First-principles data

GaAlTeSe [P63mc], scheme: MBD-FI, parts: layers / HSE06 without dispersion (on r2SCAN+D4's structures) / exfoliation energy per unit area from dispersion-uncorrected HSE06 -1.0 meV/Å²